Q: What does PBE+U give for K3NiVO4 (potassium nickel vanadium oxide) in Cmcm?
A: The unit cell volume is 639.0 Å³, the number of atoms in the cell is 36 and the volume per atom is 17.75 Å³.

Q: What does revPBE give for NaRhO2 (sodium rhodium oxide) in Fd-3m?
A: The unit cell volume is 731.0 Å³ and the number of formula units Z is 16.

Q: What does PBEsol give for Na4H3F in Pm-3m?
A: The unit cell volume is 106.3 Å³, the number of atoms in the cell is 8 and the volume per atom is 13.29 Å³.

Task: estimate the r2SCAN+U result for NiAl8W7O32 (nickel aluminum tungsten oxide) in C2.
Answer: unit cell volume (Z = 2) 961.0 Å³

Q: What does r2SCAN+U give for FrBa2Co2F9 (francium barium cobalt fluoride) in R3m?
A: The unit cell volume (hexagonal axes, Z = 3) is 652.7 Å³.

Q: What does r2SCAN give for Ta2Cr2CoNi in Amm2?
A: The unit cell volume is 316.8 Å³ and the number of atoms in the cell is 24.

Q: What does r2SCAN give for the La-Ni-Sn compound La3Ni2Sn4 in C2/m?
A: The unit cell volume (18 atoms) is 474.3 Å³.

Task: estimate the SevenNet-l3i5 (machine-learned potential) result for C15 ScNi2.
Answer: unit cell volume (24 atoms) 328.2 Å³

Task: estimate the HSE06 result for BeCdSn2SbAs3 in Cm.
Answer: unit cell volume 422.3 Å³, number of atoms in the cell 16 and volume per atom 26.39 Å³

Q: What does PET-OMat-S (machine-learned potential) give for Ge-III?
A: The unit cell volume (12 atoms) is 259.7 Å³.

Task: estimate the r2SCAN result for Cu2SnBr5 (copper tin bromide) in I4/m.
Answer: unit cell volume 449.1 Å³ and number of atoms in the cell 16

Task: estimate the SG4 result for Ti2Al2CN in Imm2.
Answer: unit cell volume (12 atoms) 144.1 Å³